When orthorhombic TlFeF3 [No. 65] is calculated with r²SCAN+U, the mean net atomic charge of Tl from Bader analysis is 0.88 e, the mean net atomic charge of Fe from Bader analysis is 1.60 e and the mean net atomic charge of F from Bader analysis is -0.83 e.
When CuIn4 [P4/mmm] is calculated with DFT (r2SCAN), the Cu 3d partial density of states at the Fermi level per eV per Cu atom is 0.077, the In 5s partial density of states at the Fermi level per eV per In atom is 0.068 and the In 5p partial density of states at the Fermi level per eV per In atom is 0.37.
We ran r²SCAN+U on monoclinic MnBO3 [No. 15] (at a temperature of 300 K) and found that its 50% thermal conductivity accumulation frequency at 100 nm grain size is 155 1/cm and its 90% thermal conductivity accumulation frequency at 100 nm grain size is 308 1/cm.
We ran DFT (r2SCAN) on hexagonal V4InGeN2 [No. 187] and found that its elastic tensor component C11 is 226 GPa, its elastic tensor component C12 is 106 GPa, its elastic tensor component C13 is 71.4 GPa, its elastic tensor component C33 is 253 GPa and its elastic tensor component C44 is 86.9 GPa.
We ran TM on CaNiSi2 [R-3m] and found that its E_f is -0.63 eV atom⁻¹.
We ran PET-MAD-S 1.6 (machine-learned potential) on monoclinic VZn [No. 11] and found that its E_f is -0.07 eV atom⁻¹.
When Co6Ga5Ge [Cmmm] (spins ferromagnetic) is calculated with DFT (r2SCAN), the magnetic moment per atom is 0.27 μB/atom.
We ran DFT (r2SCAN) on rhombohedral NaBa3BiO6 [No. 167] and found that its average on-site harmonic force constant for sodium is 55 N/m, its average on-site harmonic force constant for barium is 103 N/m, its average on-site harmonic force constant for bismuth is 459 N/m and its average on-site harmonic force constant for oxygen is 118 N/m.
We ran DFT-PBEsol on Li substituting for Au in Pd5AuIn4 [P4/mmm] (1 in 4) and found that its mean density of states in a window of roughly ±0.4 eV centred on EF is 0.343 states/eV per atom.
When monoclinic Ca2Pt2Zn3 [No. 12] is calculated with DFT (r2SCAN), the E_f is -0.73 eV atom⁻¹.
When monoclinic AuZnI3 [No. 12] (at the lattice parameters of InZnI3) is calculated with rev-vdW-DF2 (remark: doubtful: a control may not isolate what it is meant to, or may not be quite as described), the photon energy at which the absorption coefficient reaches 10 μm⁻¹ is 2.464 eV, the R(589 nm) is 21.73 %, the refractive index at a wavelength of 589 nm is 2.746, the imaginary part of the refractive index at 589 nm is 0.018, the refractive index at a wavelength of 193 nm is 2.011 and the imaginary part of the refractive index at 193 nm is 1.524.
When tetragonal La2IrGa7 [No. 115] is calculated with DFT (r2SCAN), the interband ε2 at 3 eV is 15 and the interband ε2 at 5 eV is 8.9.